Calculated properties

[r²SCAN] Pd5Au2In [I4/mmm]: resistivity ρ at 300 K = 8.3 μΩ·cm
[GGA-PBEsol] SrLaSi4 [I-4m2]: resistivity ρ at 300 K = 30.5 μΩ·cm
[PBEsol + SOC] CaSn [Cmcm]: resistivity ρ at 300 K = 41.0 μΩ·cm
[r²SCAN] La2Rh3Si5 [Ibam]: resistivity ρ at 300 K = 110.0 μΩ·cm
[GGA-PBEsol] Ta4N5 [I4/m]: resistivity ρ at 300 K = 35.5 μΩ·cm
[r²SCAN] MgAu2Al [P4/mmm]: resistivity ρ at 300 K = 10.1 μΩ·cm
[GGA-PBEsol] Ta2AuZn [P4/mmm] (remark: doubtful): resistivity ρ at 300 K = 16.6 μΩ·cm
[PBEsol + SOC] W2N (ditungsten nitride) [P63/mmc]: resistivity ρ at 300 K = 24.0 μΩ·cm [experiment: W2N (β, Fm-3m): resistivity 71 μΩ cm (298 K)]
[r²SCAN] niobium gallium carbide MAX phase [P63/mmc]: resistivity ρ at 300 K = 24.0 μΩ·cm
[r²SCAN] ZrMoN [P4/nmm]: resistivity ρ at 300 K = 19.0 μΩ·cm
[r²SCAN] YIn [Pm-3m], in the YAg lattice: resistivity ρ at 300 K = 27.7 μΩ·cm
[r²SCAN] MgZrPtAg [F-43m]: resistivity ρ at 300 K = 42.0 μΩ·cm
[GGA-PBEsol] MgIrCu2 [P4/mmm]: resistivity ρ at 300 K = 8.7 μΩ·cm
[GGA-PBEsol] AgTaCu2 [P-6m2]: resistivity ρ at 300 K = 24.7 μΩ·cm
[GGA-PBEsol] HfTi2AlC4 [Pmmm]: resistivity ρ at 300 K = 22.3 μΩ·cm
[r²SCAN] Dy2Au2In [P4/mbm]: resistivity ρ at 300 K = 49.2 μΩ·cm
[r²SCAN] Ca2Ni2Zn3 [C2/m]: resistivity ρ at 300 K = 18.0 μΩ·cm
[r²SCAN] Zr2GaC [R-3m]: resistivity ρ at 300 K = 23.0 μΩ·cm
[PBEsol + SOC] ZrSnTe [P4/nmm]: resistivity ρ at 300 K = 36.0 μΩ·cm
[r²SCAN] MgZnSi [F-43m], in the MgZnGa lattice: resistivity ρ at 300 K = 23.9 μΩ·cm
[r²SCAN] Nb2SiC [P63/mmc], on the lattice of Nb2GaC: resistivity ρ at 300 K = 27.5 μΩ·cm
[r²SCAN] VMo5Al2 [P-4m2]: resistivity ρ at 300 K = 28.3 μΩ·cm
[GGA-PBEsol] Sr2AuCu [Amm2]: resistivity ρ at 300 K = 14.4 μΩ·cm
[r²SCAN] SrAgLiSi2 [I-4m2], on the lattice of SrAgCuSi2: resistivity ρ at 300 K = 15.8 μΩ·cm